Calculated properties

Task: estimate the PET-OMAD-S (machine-learned potential) result for HfNTa [P4/nmm, #129].
Answer: volume of the unit cell 84.89 Å³, number of atoms in the cell 6 and volume per atom 14.15 Å³

Task: estimate the SCAN result for TaTi [P4/mmm, #123].
Answer: volume of the unit cell (Z = 1) 34.79 Å³ and volume per atom 17.39 Å³

Task: estimate the r2SCAN+rVV10 result for Bi2AuTe4 [R-3m].
Answer: volume of the unit cell (hexagonal axes) 646.6 Å³, number of formula units Z 3 and volume per atom 30.79 Å³

Task: estimate the PET-OMAD-S+D3(BJ) (machine-learned potential) result for As3N5 [C2/c, #15].
Answer: volume of the unit cell (32 atoms) 490.0 Å³